First-principles data

With WC, we obtain for Mg2ScCu (space group P4mm) (remark: doubtful) a mean magnitude of the group velocity on the Fermi surface of 5.269 10⁵ m/s.

Calculations on Hf3Si (space group Pm-3m) with AM05 yield a mean magnitude of the group velocity on the Fermi surface of 3.646 10⁵ m/s.

Calculations on CoAg₃ (space group Pm3̄m) with r2SCAN+rVV10 (remark: doubtful) yield a mean magnitude of the group velocity on the Fermi surface of 7.996 10⁵ m/s and a spin polarization around the Fermi energy of -17.42 %.

Calculations on MgTa2Zr (space group P4mm) with sX-LDA (remark: doubtful) yield a mean magnitude of the group velocity on the Fermi surface of 3.571 10⁵ m/s.

With MS-B86bl, we obtain for CuInSb (space group I4mm) (at the lattice parameters of AgInSb) (remark: doubtful) a mean magnitude of the group velocity on the Fermi surface of 8.572 10⁵ m/s.